DFT results

With r2SCAN, we obtain for thallium chlorate [R3m, no. 160] a vibrational free energy F_vib at T = 50 K of 62 meV/atom, a vibrational free energy F_vib at T = 100 K of 56 meV/atom, a vibrational free energy F_vib at T = 200 K of 34 meV/atom, a vibrational free energy F_vib at T = 298 K of 4 meV/atom, a vibrational free energy F_vib at T = 600 K of -123 meV/atom and a vibrational free energy F_vib at T = 1000 K of -345 meV/atom.
Calculations on Sr2LaCoMnO7 [Cm, no. 8] with r2SCAN+U yield a vibrational free energy F_vib at T = 50 K of 53 meV/atom, a vibrational free energy F_vib at T = 100 K of 51 meV/atom, a vibrational free energy F_vib at T = 200 K of 40 meV/atom, a vibrational free energy F_vib at T = 298 K of 21 meV/atom, a vibrational free energy F_vib at T = 600 K of -78 meV/atom and a vibrational free energy F_vib at T = 1000 K of -265 meV/atom.
Calculations on vanadium pentachloride [P-1, no. 2] with r2SCAN+rVV10 yield a vibrational free energy F_vib at T = 50 K of 36 meV/atom, a vibrational free energy F_vib at T = 100 K of 31 meV/atom, a vibrational free energy F_vib at T = 200 K of 12 meV/atom, a vibrational free energy F_vib at T = 298 K of -18 meV/atom, a vibrational free energy F_vib at T = 600 K of -151 meV/atom and a vibrational free energy F_vib at T = 1000 K of -385 meV/atom.
Calculations on ZnFeTi(PO4)3 [R3c, no. 161] with r2SCAN+U yield a vibrational free energy F_vib at T = 50 K of 91 meV/atom, a vibrational free energy F_vib at T = 100 K of 89 meV/atom, a vibrational free energy F_vib at T = 200 K of 82 meV/atom, a vibrational free energy F_vib at T = 298 K of 68 meV/atom, a vibrational free energy F_vib at T = 600 K of -6 meV/atom and a vibrational free energy F_vib at T = 1000 K of -155 meV/atom.
With r2SCAN+rVV10, we obtain for Au3TaTe4 (gold tantalum telluride) [P-43m, no. 215] a vibrational free energy F_vib at T = 50 K of 18 meV/atom, a vibrational free energy F_vib at T = 100 K of 9 meV/atom, a vibrational free energy F_vib at T = 200 K of -22 meV/atom, a vibrational free energy F_vib at T = 298 K of -66 meV/atom, a vibrational free energy F_vib at T = 600 K of -242 meV/atom and a vibrational free energy F_vib at T = 1000 K of -536 meV/atom.
Calculations on La3ZnAlS7 (lanthanum zinc aluminum sulfide) [P63, no. 173] with r2SCAN yield a vibrational free energy F_vib at T = 50 K of 37 meV/atom, a vibrational free energy F_vib at T = 100 K of 34 meV/atom, a vibrational free energy F_vib at T = 200 K of 16 meV/atom, a vibrational free energy F_vib at T = 298 K of -11 meV/atom, a vibrational free energy F_vib at T = 600 K of -137 meV/atom and a vibrational free energy F_vib at T = 1000 K of -362 meV/atom.
Calculations on ZrGe2O6 [C2/c, no. 15] with r2SCAN yield a vibrational free energy F_vib at T = 50 K of 75 meV/atom, a vibrational free energy F_vib at T = 100 K of 74 meV/atom, a vibrational free energy F_vib at T = 200 K of 64 meV/atom, a vibrational free energy F_vib at T = 298 K of 48 meV/atom, a vibrational free energy F_vib at T = 600 K of -36 meV/atom and a vibrational free energy F_vib at T = 1000 K of -201 meV/atom.
With r2SCAN+rVV10, we obtain for BaP2 (barium phosphide) [P21/c, no. 14] a vibrational free energy F_vib at T = 50 K of 34 meV/atom, a vibrational free energy F_vib at T = 100 K of 29 meV/atom, a vibrational free energy F_vib at T = 200 K of 8 meV/atom, a vibrational free energy F_vib at T = 298 K of -23 meV/atom, a vibrational free energy F_vib at T = 600 K of -161 meV/atom and a vibrational free energy F_vib at T = 1000 K of -403 meV/atom.
With r2SCAN, we obtain for PtSc6O12 (platinum scandium oxide) [R-3, no. 148] a vibrational free energy F_vib at T = 50 K of 67 meV/atom, a vibrational free energy F_vib at T = 100 K of 66 meV/atom, a vibrational free energy F_vib at T = 200 K of 58 meV/atom, a vibrational free energy F_vib at T = 298 K of 44 meV/atom, a vibrational free energy F_vib at T = 600 K of -38 meV/atom and a vibrational free energy F_vib at T = 1000 K of -201 meV/atom.
Calculations on Cs2RbFe(CN)6 [P21/c, no. 14] with r2SCAN yield a vibrational free energy F_vib at T = 50 K of 87 meV/atom, a vibrational free energy F_vib at T = 100 K of 82 meV/atom, a vibrational free energy F_vib at T = 200 K of 64 meV/atom, a vibrational free energy F_vib at T = 298 K of 38 meV/atom, a vibrational free energy F_vib at T = 600 K of -79 meV/atom and a vibrational free energy F_vib at T = 1000 K of -284 meV/atom.
With r2SCAN, we obtain for CuAlGeS4 [I-4] a vibrational free energy F_vib at T = 50 K of 45 meV/atom, a vibrational free energy F_vib at T = 100 K of 43 meV/atom, a vibrational free energy F_vib at T = 200 K of 29 meV/atom, a vibrational free energy F_vib at T = 298 K of 6 meV/atom, a vibrational free energy F_vib at T = 600 K of -106 meV/atom and a vibrational free energy F_vib at T = 1000 K of -311 meV/atom.
With r2SCAN, we obtain for LiNdP4N8 [Pnma, no. 62] a vibrational free energy F_vib at T = 50 K of 108 meV/atom, a vibrational free energy F_vib at T = 100 K of 107 meV/atom, a vibrational free energy F_vib at T = 200 K of 103 meV/atom, a vibrational free energy F_vib at T = 298 K of 93 meV/atom, a vibrational free energy F_vib at T = 600 K of 36 meV/atom and a vibrational free energy F_vib at T = 1000 K of -88 meV/atom.
Calculations on ordered W0.25Mo0.75Te0.5S1.5 [P-6m2, no. 187] with r2SCAN+rVV10 yield a vibrational free energy F_vib at T = 50 K of 47 meV/atom, a vibrational free energy F_vib at T = 100 K of 45 meV/atom, a vibrational free energy F_vib at T = 200 K of 32 meV/atom, a vibrational free energy F_vib at T = 298 K of 11 meV/atom, a vibrational free energy F_vib at T = 600 K of -95 meV/atom and a vibrational free energy F_vib at T = 1000 K of -293 meV/atom.
Calculations on ScAsS3 [Pnma, no. 62] with r2SCAN+rVV10 yield a vibrational free energy F_vib at T = 50 K of 40 meV/atom, a vibrational free energy F_vib at T = 100 K of 37 meV/atom, a vibrational free energy F_vib at T = 200 K of 22 meV/atom, a vibrational free energy F_vib at T = 298 K of -4 meV/atom, a vibrational free energy F_vib at T = 600 K of -122 meV/atom and a vibrational free energy F_vib at T = 1000 K of -337 meV/atom.
Calculations on lead hydroxyiodide [Pnma, no. 62] with r2SCAN yield a vibrational free energy F_vib at T = 50 K of 94 meV/atom, a vibrational free energy F_vib at T = 100 K of 87 meV/atom, a vibrational free energy F_vib at T = 200 K of 64 meV/atom, a vibrational free energy F_vib at T = 298 K of 32 meV/atom, a vibrational free energy F_vib at T = 600 K of -103 meV/atom and a vibrational free energy F_vib at T = 1000 K of -335 meV/atom.